Compound, Symmetry, Theory, Mean effective mass of conduction electrons from one-shot GW [m₀]
Ag6Si2O7, "P2/c, monoclinic", "G0W0@r²SCAN, with spin-orbit coupling where it matters, averaged at 300 K, over all directions", 0.525